Q: What does r2SCAN give for intermetallic Nb₂MoOs (Fm3̄m, no. 225)?
A: The net spin moment is 0.0 μB/atom.

Q: What does r2SCAN+U give for SrMnHf2O6 (R3)?
A: The largest atomic magnetic moment is 4.29 μ_B, the saturation magnetization is 0.00 T and the min(E_non-FM) − EFM is -4 meV per magnetic atom.

Task: estimate the PBE+U result for VP₂O₇ (P2₁, no. 4).
Answer: computed band gap 1.2 eV

Q: What does PBEsol, at 300 K with vibrations give for the calcium rhodium indium phosphide Ca₄Rh₆InP₆ (Im3̄m, no. 229)?
A: The mean atomic volume at T = 300 K from the PBEsol functional with lattice vibrations is 16.81 Å³/atom.